First-principles data

compound; space group; system; method; result
F-43m LiAlSi(110)/F-43m GaAs(110) heterojunction; -; -; r2SCAN+rVV10 with HSE06 band edges; "VBO (film relative to the substrate) 0.709 eV; CBO (film relative to the substrate) -0.133 eV"
Im-3m Nb(110) on a P4/mmm PdHg(101) substrate; -; -; r2SCAN+rVV10; "work of interfacial separation 3.49 J/m2; minimum distance across the interface d_min 2.66 Å; ΔΦ (film relative to the substrate) 0.05 eV"
pyrochlore Pt2Tl2O7; -; -; G₀W₀@r2SCAN; one-shot GW band gap 1.70 eV
Ga5Ni3La2; Ibam; -; DFT (r2SCAN); theoretical energy band gap 0.00 eV
Ti4TaB6; Cmmm; -; DFT (r2SCAN); "absorption cross section per unit volume of a small sphere in water from 400 to 700 nm 13 μm²/μm³; absorption cross section per unit volume of a small sphere in water from 700 to 1350 nm 5.3 μm²/μm³"
Lu2TiSnO7; Fd-3m; randomly substituted solid solution; DFT (r2SCAN); "E_mix 4.5 meV atom⁻¹; alloy interaction parameter 0.100 eV per shared site; crystallographic density D_x 7.95 g/cm3; relative excess volume V^E/V_Vegard 0.4 %"
SnSi4CGe4; I-4m2; neutral antisite Si on the C sublattice (Si_C), 50-atom host supercell; vdW-DF2; electronic density of states near the Fermi level (within about 0.4 eV) 0.153 states/eV per atom
Rb2ZnSe2; Ibam; -; DFT-LDA; effective mass of electrons 0.21 mₑ